First-principles data

BaPdTe2O6 (space group C2/c) / MACE-MPA-0 (machine-learned potential) / frequency of the lowest Γ-point optical mode (negative values denote imaginary frequencies) 37.33 cm⁻¹